First-principles data

Mo2Ga2C (P63/mmc) | DFT-r2SCAN | unit cell volume (10 atoms): 144.2 Å³ | volume per atom: 14.42 Å³
L12 Cu3Al (No. 221) | DFT-r2SCAN | unit-cell volume: 48.28 Å³ | number of formula units Z: 1 | volume per atom: 12.07 Å³
Pb5STe4 (No. 139) | DFT-r2SCAN | conventional cell volume: 663.7 Å³ | number of formula units Z: 2 | volume per atom: 33.18 Å³
Sn2PbSi (I-42d) | DFT-PBEsol | unit cell volume: 510.2 Å³ | number of formula units Z: 4
KAgZnS2 (No. 13) | DFT-PBEsol (remark: doubtful: it relaxed to a cell whose proportions differ from the given one's by over 8%) | unit cell volume: 235.4 Å³ | number of formula units Z: 2
Ta4Nb3 (I4/mmm) | MACE-MPA-0 (machine-learned potential) | volume of the unit cell (14 atoms): 255.9 Å³ | volume per atom: 18.28 Å³
AgCu2SbSe4 (No. 121) | DFT-r2SCAN | unit cell volume (Z = 2): 386.6 Å³ | volume per atom: 24.16 Å³
Ru2SiO6 (P21) | DFT-r2SCAN | unit cell volume: 789.1 Å³ | number of atoms in the cell: 72
Pd2AgCd (No. 139) | DFT-r2SCAN | unit-cell volume: 131.7 Å³ | number of formula units Z: 2
LaAuN (P4/nmm) | DFT-PBEsol | unit cell volume: 106.4 Å³ | number of atoms in the cell: 6 | volume per atom: 17.73 Å³
HgCl2 (No. 166) | r²SCAN+D4 | cell volume (hexagonal axes): 233.2 Å³ | number of atoms in the cell: 9
Au4Br3Cl (Imm2) | DFT-PBE | unit cell volume: 502.0 Å³ | number of formula units Z: 2
CuCo2S4 (No. 227) | DFT-r2SCAN | unit-cell volume (Z = 8): 837.8 Å³
Al2GaP2As (No. 107) | DFT-PBEsol | unit-cell volume (Z = 2): 202.3 Å³
B4P4N4Se3 (No. 8) | DFT-r2SCAN | unit-cell volume (Z = 4): 1325 Å³ | volume per atom: 22.09 Å³
ZrSe2 (No. 164) | GFN1-xTB (tight binding) (remark: doubtful: it relaxed to a cell whose proportions differ from the given one's by over 8%) | unit cell volume (Z = 1): 73.38 Å³